First-principles data

[r²SCAN+rVV10] Ca5Ge2Te2 (Cmce): energy above hull = 0.0 meV/atom, cohesive energy = 3.99 eV/atom, density = 4.00 g/cm³, formation energy with spin-orbit coupling = -1.296 eV/atom
[DFT-r2SCAN] MgIn2N2 (R-3m) (remark: without LO-TO splitting): highest zone-center phonon frequency = 539 cm-1
[r²SCAN with spin–orbit coupling] C7H4N3OTl (P2_1/c): valence spin splitting = 0.00 meV, valence spin splitting coefficient α = 0.00 eV Å, conduction spin splitting = 0.00 meV, conduction spin splitting coefficient α = 0.00 eV Å
[r²SCAN+U] MoO(PO4) (Cc): mean phonon frequency (Mo) = 270 cm-1, mean phonon frequency (P) = 641 cm-1, mean phonon frequency (O) = 506 cm-1
[r²SCAN+rVV10] K2Ge3Cl8 (C2/m): energy above hull = 81 meV/atom, cohesive energy = 3.22 eV/atom, density = 2.58 g/cm³
[DFT-HSE06] (100)-oriented EuIn4 surface (C2/m), 11.1 Å film: work function = 3.98 eV
[DFT-r2SCAN] Fe3Ir (Pmmn): elastic constant (C44) = 25.6 GPa, elastic constant (C55) = 86.7 GPa, elastic constant (C66) = 58.1 GPa
[r²SCAN+rVV10] Ag3AlSe3 (P2_1/c): calculated band gap = 1.29 eV
[r²SCAN+rVV10] K2PdPo2 (Immm): states at Fermi level with spin-orbit coupling = 0.21 per eV per atom
[DFT-r2SCAN] Na3HgF7 (Cm): energy above hull = 42 meV/atom, cohesive energy = 2.97 eV/atom, density = 4.35 g/cm³, formation energy with spin-orbit coupling = -2.085 eV/atom
[DFT-r2SCAN] TiO2 (Pnma): electron density of states mass = 3.3 m_e, effective density of conduction states at 300 K = 1.5e+20 per cm³, distance to the next conduction band = 0.00 eV, hole mass = 2.2 m_e, hole density of states mass = 2.1 m_e, effective density of valence states at 300 K = 7.8e+19 per cm³; vs experimental value: TiO2 (anatase, I41/amd): hole mass 0.8 m_e
[r²SCAN+rVV10] TlPbSnBr5 (C2/c): electrons per atom (filled shells, Sn 5s) = 1.9, band centre from the valence band top (filled shells, Sn 5s) = -4.85 eV, electrons per atom (filled shells, Sn 5p) = 1.5, electrons per atom (filled shells, Br 4p) = 5.4, band centre from the valence band top (filled shells, Br 4p) = -2.03 eV
[DFT-r2SCAN] Sr2TiIrO6 (Fm-3m): states at the Fermi level = 0.27 per eV per atom
[SevenNet-l3i5 (machine-learned potential)] Pb3SnS4 (C2/m), +0.75% biaxial strain in the (001) plane: lowest optical phonon at the zone centre (negative if imaginary) = -46.62 cm⁻¹
[r²SCAN with spin–orbit coupling] Li3Ba2NbN4 (C2/c), conduction-band electrons: Seebeck coefficient at 600 K (doping 1e+18 per cm³) = -749 μV/K, Seebeck coefficient at 600 K (doping 1e+19 per cm³) = -551 μV/K, Seebeck coefficient at 600 K (doping 1e+20 per cm³) = -353 μV/K, Seebeck coefficient at 600 K (doping 1e+21 per cm³) = -159 μV/K
[r²SCAN+rVV10 with HSE06 band edges] chalcopyrite CdGeAs2 (I-42d), antimony replacing germanium, in the growth that favours it most: formation energy with Fermi level at valence band top (charge +1) = 0.32 eV, formation energy with Fermi level at valence band top (charge 0) = 0.84 eV